DFT results

## MgIn₂ZrN₄ [I4̄2m, No. 121]
r2SCAN meta-GGA results
volume of the conventional unit cell: 238.2 Å³
number of atoms in the cell: 16
volume per atom: 14.89 Å³